{"compound": "trigonal LiCuGeF6", "space_group": "P-31c", "method": "r²SCAN", "volume [Å³/atom]": 11}
{"compound": "tetragonal La4ZnGa3", "space_group": "I4/mmm", "method": "r²SCAN", "volume [Å³/atom]": 27}